HSE06 + spin-orbit coupling run on Ca2AuN (Cmcm), free carriers (electrons) finished: Seebeck coefficient at 900 K and a carrier concentration of 1e+21 cm⁻³ = -57 μV/K
DD-RSH-CAM run on ZrSi2O6 (C2/c), oxygen vacancy (VO), 8f lattice site located at 0.14, 0.5, 0.96 (remark: further charges may be stable) finished: (0/2+) transition level above the valence band = 5.59 eV, (0/2+) transition level below the conduction band = 3.58 eV, (-/0) acceptor level above the valence band = 8.06 eV, (-/0) acceptor level below the conduction band = 1.12 eV